{"formula": "Ba3La2MoO9", "sg": "No. 164", "xc": "r²SCAN", "size of the Mo NMR quadrupolar coupling CQ [MHz]": 0.493, "maximum molybdenum nuclear quadrupole resonance (NQR) frequency [MHz]": 0.148}